First-principles data

[DFT (r2SCAN)] Ca2HgTl (space group Amm2): spin polarization of the current (negative for minority spin) = 0.00 %, min. plasma freq. over all directions = 1.93 eV, largest principal plasma frequency = 5.25 eV, resistivity–mean free path product = 22.5 10⁻¹⁶ Ω m², minimum ρλ over the transport axes = 12.2 10⁻¹⁶ Ω m², resistivity–mean free path product along the least favorable axis = 64.5 10⁻¹⁶ Ω m²